Calculated properties

KEuTi<sub>2</sub>O<sub>6</sub> (space group Cm) / r2SCAN / density: 5.40 g/cm³ / energy above competing phases: 40 meV/atom / cohesive energy: 6.06 eV/atom
K2CuScF6 (space group Fm-3m) / HSE06 / computed least direct gap: 3.61 eV
MnNi<sub>7</sub>H<sub>2</sub> (space group Fm-3m) / r2SCAN / density: 8.49 g/cm³ / cohesive energy: 4.09 eV/atom / states at Fermi level: 0.72 per eV per atom
elpasolite Cs<sub>2</sub>KCoF<sub>6</sub> / r²SCAN+U / formation energy: -2.8 eV/atom
hexagonal zirconium(II) oxide / PBEsol, quasi-harmonic to first order / mean linear thermal expansion at 300 K by PBEsol: 6.5 10⁻⁶/K / mean linear thermal expansion from 300 to 1000 K by PBEsol: 7.7 10⁻⁶/K / mean Grüneisen parameter at 300 K by PBEsol: 1.55
TiFeP (space group Pnma) / r2SCAN / largest atomic moment: 2.05 μB / magnetisation: 0.00 T / size of the spin polarisation at Fermi level: 0.0 % / lead of parallel spins over the best other order: -52 meV per magnetic atom
indium monoantimonide (InSb), (110) thin film, thickness ≈ 9 Å, Bi substituted for the outermost Sb / PBE / mean distance to the nearest neighbour: 2.874 Å / height between the outermost atoms: 7.884 Å / distance from a replaced site to the nearest atom of the rest of the film: 2.919 Å
Fe2O(PO4) (space group C2/c), transition: Néel / r²SCAN+U fit to orders / Curie-Weiss temperature by the fit to orders: 120 K